Computed values

Q: What does r2SCAN give for Ga4RhLa (space group Pmma)?
A: The unit-cell volume (12 atoms) is 226.9 Å³.

Task: estimate the r2SCAN result for TaHfSi (space group Fmmm).
Answer: unit-cell volume 409.4 Å³ and number of atoms in the cell 24

Q: What does GFN1-xTB (tight binding) give for MoSi3C4 (space group P3m1)?
A: The unit-cell volume (Z = 1) is 95.92 Å³ and the volume per atom is 11.99 Å³.

Q: What does r2SCAN give for Cu2ZnGeTe4 (space group I-42m)?
A: The unit-cell volume (16 atoms) is 435.2 Å³.